DFT-r2SCAN run on AgIn₂ with 3/16 of the In sublattice occupied by Al finished: volume change on forming from the elements = -2.24 %, heat of formation = 0.00227 eV/atom, energy above competing phases = 0.041 eV/atom
DFT-r2SCAN run on La2Zr2O5Se2 (space group I4/mmm) finished: vibrational entropy (50 K) = 22 J/(mol K), vibrational entropy (100 K) = 84 J/(mol K), vibrational entropy (200 K) = 199 J/(mol K), vibrational entropy (298 K) = 286 J/(mol K), vibrational entropy (600 K) = 462 J/(mol K), vibrational entropy (1000 K) = 597 J/(mol K)